DFT results

With vdW-DF3-opt2, we obtain for Cd2Zn2Se3Te [R3m] (remark: doubtful: the gap is so narrow that the bands may be inverted) a mean electron effective mass of 0.05 electron masses. Calculations on IrF4 [Fdd2] with r2SCAN meta-GGA yield a mean electron effective mass of 9.30 electron masses. With r²SCAN+U, we obtain for Co2Ta2O7 [C2/m] a mean electron effective mass of 2.70 electron masses. With r2SCAN meta-GGA, we obtain for MgLaLuO4 [Aem2] a mean electron effective mass of 1.24 electron masses. With r2SCAN meta-GGA, we obtain for Cd7S4Se3 [Imm2] a mean electron effective mass of 0.13 electron masses. Calculations on Rb2KPdO2 [Pnnm] with r²SCAN+rVV10 yield a mean electron effective mass of 34.00 electron masses. Calculations on Na2AgNiF6 [P2_1/c] with r²SCAN+U yield a mean electron effective mass of 2.00 electron masses. Calculations on PbTi2SnO6 [Amm2] with mBEEF (remark: doubtful) yield a mean electron effective mass of 1.47 electron masses.